Simulation summary

DFT-r2SCAN run on triclinic W2Nb3Ta8 (#2) finished: partial DOS of Ta 5d states at EF per eV and Ta atom = 0.93, partial DOS of Nb 4d states at EF per eV and Nb atom = 0.94, partial DOS of W 5d states at EF per eV and W atom = 0.63
DFT-r2SCAN run on monoclinic Sc3MnO7 (#4) finished: mean atomic spin moment of manganese including its induced spin density = 1.83 μB
DFT-r2SCAN run on tetragonal Ga2In2La (#139) finished: width of the hyperbolic frequency range = 0.00 eV, average interband contribution to Im(ε) in the 800–2500 nm range = 47
HSE06+BSE run on AlSCl (R3m) finished: Eb (lowest direct exciton) = 0.557 eV, optical gap (lowest bright exciton) = 4.577 eV, energy at which optical absorption first reaches 10 per micrometre = 4.475 eV, R(589 nm) = 12.67 %, real part of the complex refractive index at 589 nm = 2.105
DFT-r2SCAN run on orthorhombic ZrSc2MgO6 (#73) finished: theoretical band gap = 4.72 eV
r²SCAN+rVV10 run on orthorhombic CuCsSe4 (#19) finished: magnetic moment per atom = 0.00 μB per atom
r²SCAN+rVV10 run on cubic mercuric arsenide (#206), spin polarisation off finished: E_f = 0.15 eV atom⁻¹
DFT-r2SCAN run on trigonal CdMg2Pd9 (#164) finished: volume per atom = 15.4 Å³ per atom
r²SCAN+U run on monoclinic CdFeS2O8 (#12) finished: mean-field transition temperature TMF = 5.4 K, Curie-Weiss temperature θCW = -4.4 K
r²SCAN+U run on monoclinic MoSnF6 (#12) finished: Curie-Weiss temperature θCW = 0.072 K
r²SCAN+rVV10 run on Rb2PbHfTe4 (P2/m) finished: energy above the convex hull = 14 meV atom⁻¹, cohesive energy Ec = 3.68 eV atom⁻¹, crystal density = 6.11 g/cm3, formation energy with SOC = -0.965 eV atom⁻¹
r²SCAN with HSE06 band edges run on orthorhombic PdLi2O2 (#71), N substituting for O (NO) finished: photoluminescence linewidth at room temperature for recombination of a valence-band hole with the defect in charge state -1 = 0.46 eV
r²SCAN+D3(BJ) run on chalcopyrite silver indium disulfide (#122), +1.5% shear deformation between [100] and [001] finished: strain energy per atom = 0.331 meV atom⁻¹, shear stress τ = 0.296 GPa
DFT-r2SCAN run on Mg14NiSn (Amm2) finished: nearest-neighbour bond length d(Mg–Ni) = 2.91 Å, nearest-neighbour bond length d(Mg–Sn) = 2.98 Å, minimum Mg–Mg interatomic distance = 3.00 Å
DFT-r2SCAN run on amorphous Ta2O5, interstitial Cu, mean over sites (remark: the same calculation in HSE06 failed its lab check; a learned potential made the glass) finished: (3+/2+) triple donor level above the valence band = 0.37 eV, (2+/1+) double donor level above the valence band = 1.64 eV, (1+/0) donor level above the valence band = 3.62 eV, (0/1−) acceptor level above the valence band = 3.54 eV, (1+/1−) transition level above the valence band = 3.58 eV
DFT-r2SCAN run on hexagonal Ni2ZrCaAs2 (#194) finished: SC gap = 0.032 meV, superconducting London penetration depth = 69 nm, coherence length in the superconducting state = 2100 nm, electronic specific heat coefficient γ including electron-phonon enhancement = 7.4 mJ/(K² mol of formula units), N(EF) for both spins = 0.37 per eV per atom, ħω_p = 3.4 eV
r²SCAN+U run on rhombohedral MnSnB2O6 (#148), (10-14) surface, O-terminated, with O and MnSnB2O2 beneath, from the bulk band edges finished: conduction band minimum below the vacuum level = 3.63 eV
DFT-r2SCAN run on orthorhombic In2Rh5As (#55) finished: intraband plasma frequency = 2.46 eV, Fermi velocity vF (rms) = 2.13 ×10⁵ m/s, resistivity–mean free path product (ρλ) = 19.3 ×10⁻¹⁶ Ω m², minimum plasma frequency = 2.00 eV, maximum plasma frequency = 3.12 eV, resistivity–mean free path product along the best axis = 12.7 ×10⁻¹⁶ Ω m²
DFT-r2SCAN run on orthorhombic Ba2PN3 (#64) finished: VB1–VB2 splitting = 0.00 eV
r²SCAN+rVV10 run on α-bismuth iron oxide, Se substituting for Fe (SeFe), substituted fraction x = 1/8 finished: net spin magnetic moment per cell = 5.904 μB, max. atomic spin moment ms = 3.903 μB
DFT-r2SCAN run on monoclinic In3PdBa2 (#8) finished: partial DOS of Ba 5d states at EF per eV and Ba atom = 0.27, partial DOS of Pd 4d states at EF per eV and Pd atom = 0.12, partial DOS of In 5s states at EF per eV and In atom = 0.035, partial DOS of In 5p states at EF per eV and In atom = 0.27
PBEsol+DMFT run on Cu3Au-type Ir3Ti finished: theoretical band gap = 0.00 eV
DFT-HSE06 run on monoclinic HfO2 (P21/c), Sn on Hf's site next to interstitial O (remark: the host may rearrange around Sn_Hf–O_i(-4)) finished: association energy for n-type limit, EF = Ec (energy cost of separating the pair) = -0.13 eV
r²SCAN with spin–orbit coupling run on rhombohedral InBi3Te6 (#160), free holes (remark: The undoped crystal's own electrons and holes change the coefficient by 10 μV/K or more up to 10¹⁹ per cm³ at 300 K, up to 10²⁰ at 600 K and up to 10²⁰ at 900 K, and the second set's often at heavier doping and lower temperature too. Those values, of which some even have their sign reversed, hang on the gap, and on giving electrons and holes the same relaxation time. r2SCAN usually makes a gap too narrow. HSE06 gives these bands a gap of 0.03 eV) finished: thermopower at 600 K for a doping level of 1e+18 cm⁻³ = -60 uV/K, thermopower at 600 K for a doping level of 1e+20 cm⁻³ = 129 uV/K